Compound & Space group & Method & Fermi-level density of states [per eV per atom] \\
\hline
In4PdRh2 & No. 139 & r²SCAN & 0.40 \\
CuAgRb2Br4Cl2 & No. 139 & r2SCAN+U+rVV10 & 0.17 \\
Au2Pd3Mg3 & No. 47 & r²SCAN & 0.22 \\
Ba8As5O & No. 82 & r2SCAN+rVV10 & 0.69 \\
Hg5Pd2 & No. 127 & r²SCAN & 0.42 \\
Sc4SiS3 & No. 139 & r²SCAN & 0.37 \\
Tc2FeSr3O9 & No. 164 & r2SCAN+U & 0.26 \\
Ba2MgIn3Ge4 & P-4m2 & r²SCAN & 0.26 \\
Au3SrBa2 & No. 164 & r²SCAN & 0.72 \\
Ga2MgAs2 & No. 10 & r²SCAN & 0.048 \\
Ag3SrS3 & No. 148 & r²SCAN & 0.72 \\
C36 TiCo2 & P63/mmc & r²SCAN & 0.93 \\
Sc6GaAs2 & P-62m & r²SCAN & 0.52 \\
CuScGe2 & No. 63 & r²SCAN & 0.31 \\
FeMn2Ti3 & No. 123 & r²SCAN & 0.71 \\
BaAu2Ga5 & C2/m & r²SCAN & 0.28 \\